Calculated properties

When monoclinic CaZn3O4 (Cm) (300 K) is calculated with r²SCAN, the cubic-to-harmonic force ratio in percent at classical thermal displacements is 22, the percentage share of four-phonon interactions in the scattering of heat-conducting phonons is 8 and the Wigner coherence term as a percentage of total κ_L is 2.
We ran r²SCAN on monoclinic Na2MgIrO4 (P2/m) and found that its volume-specific absorption cross-section σ_abs/V of a small sphere in H₂O (400–700 nm) is 4.8 μm²/μm³ and its volume-specific absorption cross-section σ_abs/V of a small sphere in H₂O (700–1350 nm) is 0.66 μm²/μm³.
When Y3AlO6 (R-3) is calculated with r²SCAN, the Al–O nearest-neighbor distance is 1.94 Å and the Y–O nearest-neighbor distance is 2.21 Å.
We ran r²SCAN+SOC on the (0 0 1) surface plane of monoclinic TiTa2W2Mo4 (C2/m) (13.4-Å-thick slab) and found that its workfunction is 4.68 eV.
We ran r²SCAN+U on tetragonal LiPtCrO4 (P4122) and found that its ΔE_f is -1.73 eV atom⁻¹.
When monoclinic ScNi2B2 (C2/c) is calculated with r²SCAN, the average Bader charge of Sc is 1.69 e, the average Bader charge of Ni is -0.34 e and the average Bader charge of B is -0.51 e.
We ran r²SCAN on WMo (Fd-3m) (remark: without LO-TO splitting) and found that its maximum zone-center phonon frequency (no LO-TO splitting) is 218 cm-1.
When tetragonal CsRb2HgH5 (I4/mcm) is calculated with r²SCAN, the calculated minimum direct band gap is 3.35 eV and the calculated band gap including spin-orbit coupling is 3.27 eV.
When Sr-site La in orthorhombic Ba2SrO3 (Immm) is calculated with r²SCAN with HSE06 band edges (remark: further charges may be stable), the (+1/0) thermodynamic transition level above the valence band edge is 3.54 eV and the (+1/0) thermodynamic transition level below the conduction band edge is 0.00 eV.
When pyrite-type MgSe2 (Pa-3) is calculated with r²SCAN, the V/N is 22.6 Å3/atom.
We ran r²SCAN on cubic Na4Ag3BaF12 (Im-3) and found that its ΔE_f is -2.43 eV atom⁻¹.
We ran r²SCAN on BaSr2Pd2 (P4/mbm) and found that its V_zz(Ba) is 8.76 ×10²¹ V/m², its EFG asymmetry (Ba) is 0.00, its unsigned quadrupole coupling constant (QCC) of Ba is 50.0 MHz, its highest NQR transition frequency for Ba is 25.0 MHz, its V_zz(Sr) is 6.56 ×10²¹ V/m² and its EFG asymmetry (Sr) is 0.03.
When tetragonal SrWO4 (I41/amd) is calculated with HSE06, the calculated bandgap energy is 6.13 eV.
When rhombohedral Ca4IrO6 (R-3c) is calculated with r²SCAN, the pressure shift rate of the highest-frequency vibrational mode is 4.7 cm-1/GPa, the Gruneisen parameter of the highest phonon mode is 0.87, the smallest Gruneisen parameter of phonon modes at 50 cm-1 and above is 0.61 and the bulk modulus (K) is 119 GPa.
When orthorhombic K8Au2OSe (Cmmm) is calculated with r²SCAN, the average Bader charge of K is 0.69 e, the average Bader charge of Au is -1.20 e, the average Bader charge of O is -1.51 e and the average Bader charge of Se is -1.63 e.
When hexagonal Mg14ZrNi (P-6m2) is calculated with r²SCAN, the unsigned quadrupole coupling constant (QCC) of Ni is 2.96 MHz and the highest NQR transition frequency for Ni is 1.48 MHz.
We ran HSE06 on C26H22Br2N2O4 (P-1) and found that its calculated bandgap energy is 4.44 eV.
When rhombohedral Cu2SnBr6 (R-3) is calculated with r²SCAN+rVV10 (on a learned potential's structures, which DFT didn't relax again where its forces were small, with any size correction from that potential's own relaxations), the Br vacancy migration barrier along the lowest-energy path is 0.529 eV.
When Ca4BiSbO (I4mm) is calculated with r²SCAN (remark: signs depend on the cell's orientation), the SHG tensor component d31 is -2.70 pm/V and the SHG tensor component d33 is 1.91 pm/V.
We ran r²SCAN on Y5ZrIr6 (Cmmm) and found that its V_zz(Zr) is -2.13 ×10²¹ V/m², its EFG asymmetry (Zr) is 0.08, its unsigned quadrupole coupling constant (QCC) of Zr is 9.05 MHz and its highest NQR transition frequency for Zr is 2.71 MHz.
When TaRhAu2 (P4/mmm) (on the lattice of TaRhNi2) is calculated with HSE06, the calculated bandgap energy is 0.00 eV.
When Rb2MnCr2Se6 (C2/m) is calculated with r²SCAN+rVV10, the energy above the convex hull is 6 meV/atom, the cohesive energy E_c is 3.64 eV atom⁻¹ and the calculated density is 4.73 g cm⁻³.
When hexagonal Ag12Al5Zn (P-62m) is calculated with PBEsol, the V/N is 16.0 Å3/atom.
When cubic K2NiFe(CN)6 (Fm-3m) is calculated with r²SCAN, the energy above the convex hull is 87 meV/atom, the cohesive energy E_c is 5.47 eV atom⁻¹ and the calculated density is 2.21 g cm⁻³.